Computed values

Heusler Ni2MnSn (Fm-3m) by r2SCAN+rVV10 -> cell volume V 215.5 Å³, number of atoms in the cell 16
CaRh6P4 (P-6m2) by r2SCAN -> cell volume V (11 atoms) 155.0 Å³, volume per atom 14.09 Å³
Mg2Cu4S3Te3 (P3m1) by PBEsol -> cell volume V (12 atoms) 268.5 Å³
Hf2W3Re2 (I4/mmm) by r2SCAN -> cell volume V (Z = 2) 234.8 Å³, volume per atom 16.77 Å³
orthorhombic VSO5 by PBE+U -> cell volume V (Z = 4) 346.4 Å³, volume per atom 12.37 Å³
FePt2Co (Pmmm) by PET-OMat-S (machine-learned potential) -> cell volume V 52.41 Å³, number of atoms in the cell 4, volume per atom 13.10 Å³
K2AgVS4 (Fddd) by optB86b-vdW -> cell volume V (64 atoms) 1614 Å³, volume per atom 25.22 Å³
NaAuPbSe2 (P2/c) by BEEF-vdW -> cell volume V (10 atoms) 290.7 Å³